First-principles data

Task: estimate the DFT (r2SCAN) result for SnC in P63mc.
Answer: cell volume V 128.7 Å³ and number of formula units Z 4

Q: What does DFT (r2SCAN) give for tetragonal Sc3GaN4 in I4/mmm?
A: The volume of the unit cell (16 atoms) is 175.4 Å³.

Q: What does optB86b-vdW give for orthorhombic CaZrO3 in Pnma?
A: The unit cell volume (20 atoms) is 257.6 Å³.

Q: What does DFT (r2SCAN) give for orthorhombic LuInO3 in Pnma?
A: The volume of the unit cell (20 atoms) is 252.0 Å³.

Task: estimate the DFT (LDA) result for tetragonal Ba2ScO4 in I4/mmm.
Answer: unit cell volume (Z = 2) 218.5 Å³

Task: estimate the r²SCAN+rVV10 result for Li2HgSI2 in Cmc21.
Answer: volume of the conventional unit cell 703.7 Å³ and number of atoms in the cell 24

Q: What does MACE-MPA-0 (machine-learned potential) give for tetragonal BeZnS2 in P-4m2?
A: The conventional cell volume (4 atoms) is 68.82 Å³.

Task: estimate the DFT (r2SCAN) result for hexagonal Zr4ZnGeC2 in P-6m2.
Answer: cell volume (8 atoms) 134.6 Å³